Compound & Space group & Functional & Result \\
\hline
zeta-Ta$_{4}$C$_{3}$ & R$\bar{3}$m & r2SCAN & unit cell volume (hexagonal axes, 21 atoms) 257.7 Å³; volume per atom 12.27 Å³ \\
NaCa$_{2}$SbCl$_{8}$ & P2/m & r2SCAN+rVV10 & unit cell volume (12 atoms) 324.6 Å³ \\
CsLiTaNbO6 & R3m & revPBE & unit cell volume (hexagonal axes) 440.0 Å³; number of formula units Z 3 \\
PtNi$_{5}$ intermetallic & Cmmm & MACE-MPA-0 (machine-learned potential) & unit cell volume 141.5 Å³; number of formula units Z 2 \\
Li$_{2}$InAlSeS$_{3}$ & Cm & PBEsol & unit cell volume 344.0 Å³; number of formula units Z 2 \\
Rh$_{4}$InSe$_{8}$ (rhodium indium selenide) & F$\bar{4}$3m & MACE-MPA-0 (machine-learned potential) & unit cell volume 1235 Å³; number of atoms in the cell 52 \\
YTaGa & P4/nmm & r2SCAN & unit cell volume (6 atoms) 130.7 Å³ \\
PbAg$_{2}$PBr & No. 65 & LDA & unit cell volume 231.5 Å³; number of atoms in the cell 10 \\
germanium carbide & P4$_{2}$/mnm & PET-OMat-S (machine-learned potential) & unit cell volume 102.4 Å³; number of atoms in the cell 8 \\
C$_{3}$H$_{5}$NS$_{2}$ & P$\bar{1}$ & rVV10 & unit cell volume (22 atoms) 241.7 Å³ \\
Tl2SeSO5 & P1 & r2SCAN+rVV10 & unit cell volume (Z = 1) 163.4 Å³ \\
Ca$_{2}$Al$_{3}$O$_{6}$ (calcium aluminum oxide) & I$\bar{4}$3m & r2SCAN & unit cell volume 725.6 Å³; number of atoms in the cell 44 \\